YScNiRu (space group F-43m) by r2SCAN => number of electrons in occupied 4d states per Ru atom 7.6, band center ε_4d − E_F of occupied Ru states -1.93 eV
trigonal NiCo2Te6 (space group P-31m) by r²SCAN+rVV10 => number of electrons in occupied 5p states per Te atom 4.2, band center ε_5p − E_F of occupied Te states -3.45 eV
monoclinic RbTlAgCl3 (space group P21/m) by r²SCAN+rVV10 => number of electrons in occupied 4p states per Rb atom 6.0, occupied Rb 4p band center relative to the valence band maximum -9.22 eV, number of electrons in occupied 6s states per Tl atom 1.9, occupied Tl 6s band center relative to the valence band maximum -3.14 eV, number of electrons in occupied 6p states per Tl atom 0.8, number of electrons in occupied 4d states per Ag atom 9.9
orthorhombic Ra2UO4 (space group Pbam) by r²SCAN+U => number of electrons in occupied 6d states per U atom 1.5, occupied U 6d band center relative to the valence band maximum -4.52 eV, number of electrons in occupied 5f states per U atom 2.8, occupied U 5f band center relative to the valence band maximum -1.27 eV, number of electrons in occupied 2p states per O atom 5.0, occupied O 2p band center relative to the valence band maximum -3.86 eV